DFT results

[r2SCAN meta-GGA] MnCN2 (I-42d): unit cell volume = 440.3 Å³, number of atoms in the cell = 32, volume per atom = 13.76 Å³
[r2SCAN+rVV10] In1 S1 Sc3 (Pnma, orthorhombic): unit cell volume = 421.6 Å³, number of atoms in the cell = 20